formula	space group	functional	result
CsAl2F7	No. 13	r2SCAN+rVV10	unit cell volume 265.4 Å³; number of atoms in the cell 20; volume per atom 13.27 Å³
Hf2MnCo3	P63/mmc	DFT (r2SCAN)	volume of the conventional unit cell 168.4 Å³; number of atoms in the cell 12
CsInCdCl6	No. 149	MS1	conventional cell volume 312.8 Å³; number of formula units Z 1
Cu2MnTlF7	No. 15	PBE+U	conventional cell volume 649.9 Å³; number of atoms in the cell 44